Simulation summary

* SrGaSbO in P6₃mc, evaluated at temperature T = 300 K: r2SCAN meta-GGA lattice thermal conductivity κL of an individual 100 nm crystallite along the a axis 5.4 W m-1 K-1, lattice thermal conductivity along the b axis within a single 100 nm grain 5.4 W m-1 K-1, lattice contribution to the thermal conductivity along c within one grain of size 100 nm 2.1 W m-1 K-1